Computed values

r²SCAN+SOC gives mobile electrons in Bi6WO12 (R-3, No. 148) a Seebeck coefficient at 900 K (doping 1e+18 per cm³) of -688 μV/K, a Seebeck coefficient at 900 K (doping 1e+19 per cm³) of -490 μV/K, a Seebeck coefficient at 900 K (doping 1e+20 per cm³) of -298 μV/K and a Seebeck coefficient at 900 K (doping 1e+21 per cm³) of -133 μV/K.